First-principles data

NbCoNi$_3$Ag in No. 160 was studied in LDA, where its theoretical band-gap energy equals 0.00 eV.